First-principles data

Pd12P2H5 in Pmm2, spin-orbit: if heavy / linear response in r2SCAN / electron-phonon coupling constant λ 0.60
orthorhombic strontium yttrium oxide (001) with an orthorhombic BaPd(010) overlayer / r2SCAN+rVV10 / smallest cross-interface atomic separation 2.53 Å / interfacial dipole shift 0.169 eV
Cs2CaMgAs2 (cesium calcium magnesium arsenide) in P-4m2 / DFT-HSE06 / calculated band gap 2.0 eV
Y5Si3 (yttrium silicide) in I4/mcm / DFT-r2SCAN / V/N 24 Å^3/atom
PbBeZn2Se4 (lead beryllium zinc selenide) in P3m1 / SCAN / average electron effective mass 1.14 m0
Ta2Ru5Ge in Pbam / DFT-r2SCAN / imaginary part of the dielectric constant due to interband transitions at 0.5 eV 50 / imaginary part of the dielectric constant due to interband transitions at 0.75 eV 49 / imaginary part of the dielectric constant due to interband transitions at 1 eV 30 / imaginary part of the dielectric constant due to interband transitions at 1.25 eV 30 / imaginary part of the dielectric constant due to interband transitions at 1.5 eV 27 / imaginary part of the dielectric constant due to interband transitions at 2 eV 22
Fe4Ti2O9 (iron titanium oxide) in P1, transition: Curie / r2SCAN+U / ΔE (magnetically ordered → spin-disordered) 79 meV per spin / retention of local moment size upon spin disordering 101 % / change in pressure from ordered to disordered local moments 0.9 GPa
Ga4As3P in P-43m / DFT-r2SCAN / average partial charge on gallium by Bader partitioning 0.80 e / average partial charge on arsenic by Bader partitioning -0.77 e / average partial charge on phosphorus by Bader partitioning -0.89 e
intermetallic Mg3HfIn4 in I4/mmm / DFT-r2SCAN / electronic DOS at the Fermi energy 0.40 per eV per atom
Cs3U3NpS8 (cesium uranium neptunium sulfide) in R-3m / r2SCAN+rVV10 / V_zz(Cs) -13.6 ×10²¹ V/m² / asymmetry parameter of the electric field gradient at Cs 0.60 / magnitude of the Cs quadrupole coupling constant 1.13 MHz / highest nuclear quadrupole resonance frequency of cesium 0.233 MHz
intermetallic Sc2NbRu3 in Cmmm / DFT-r2SCAN / V_zz(Sc) -0.39 ×10²¹ V/m² / asymmetry parameter of the electric field gradient at Sc 0.01 / magnitude of the Sc quadrupole coupling constant 2.09 MHz / highest nuclear quadrupole resonance frequency of scandium 0.448 MHz / V_zz(Nb) 2.46 ×10²¹ V/m² / asymmetry parameter of the electric field gradient at Nb 0.29
Ag3NbS4 (silver niobium sulfide) in P-43m, F substitutional on S / r2SCAN+rVV10 with HSE06 band edges / zero-phonon line (ZPL) for hole capture at q = 0 1.41 eV / lattice reorganization energy λ (h⁺ capture, initial q = 0) 0.40 eV / mean phonon energy of the q → q + 1 hole-capture transition with q = 0 29 meV / lower-bound Huang-Rhys factor for capture of a hole by the defect with charge 0 13.7 / classical NMP hole-capture barrier (initial charge state 0) 0.64 eV / PL band maximum ħω_max for radiative capture of a VBM hole in charge state 0 1.01 eV
intermetallic Ba2RhCu in Amm2 / DFT-r2SCAN / ε_1 at 633 nm 3.4 / imaginary part of the relative permittivity at 633 nm 14
CsNa2VO4 in I-42m / DFT-r2SCAN / V/N 17 Å^3/atom
MgInGaSnP4 in I-4 / DFT-HSE06 / calculated minimum direct band gap 1.96 eV / calculated band gap in the presence of spin-orbit coupling 1.94 eV / D_calc 3.93 g/cm3 / formation energy ΔE_cp relative to the most competing phases 12 meV/atom
Y8Ag2Zn in C2/m / DFT-r2SCAN / formation energy -0.2 eV atom⁻¹